Be4Te3Se (space group P-43m)
functional: WC
remark: doubtful: it includes the strain energy of another functional's geometry
energy of mixing from BeTe and BeSe in the F-43m structure: 26.04 meV/atom